Calculated properties

When Cu2IBr (P-4m2) is calculated with PET-OMAD-S (machine-learned potential), the mean linear thermal expansion coefficient at 300 K is 13.28 10⁻⁶/K, the mean Grüneisen parameter at 300 K is 1.220, the heat capacity at constant pressure at 300 K is 98.40 J/(mol K) and the entropy at 298.15 K is 178.20 J/(mol K).
We ran PBEsol, harmonic on RbDy2CuSe4 (Cmcm) and found that its vibrational entropy at 298 K by PBEsol is 332.0 J/(mol K), its lowest phonon among the waves that double the cell (negative if imaginary) by PBEsol is 19 cm⁻¹, its highest phonon at Γ without the LO shift by PBEsol is 208 cm⁻¹, its mean phonon frequency by PBEsol is 120 cm⁻¹, its zero-point energy by PBEsol is 22.4 meV per atom and its ratio of the lowest phonon gap's upper edge to its lower (1 if there is no gap) by PBEsol is 1.
When Cd3GaSb3 (P2_1/c, No. 14) is calculated with PET-MAD, harmonic, at constant volume, on a structure that the potential relaxed and DFT didn't, the harmonic heat capacity at 298 K by a learned potential is 170.1 J/(mol K).
We ran r²SCAN+rVV10, harmonic on LiScTeSe (P3m1, No. 156) and found that its vibrational entropy at 298 K by r2SCAN is 136.0 J/(mol K), its lowest phonon among the waves that double the cell (negative if imaginary) by r2SCAN is 12 cm⁻¹, its highest phonon at Γ without the LO shift by r2SCAN is 378 cm⁻¹, its mean phonon frequency by r2SCAN is 176 cm⁻¹, its zero-point energy by r2SCAN is 32.8 meV per atom and its ratio of the lowest phonon gap's upper edge to its lower by r2SCAN with dispersion forces (1 if there is no gap) is 1.18.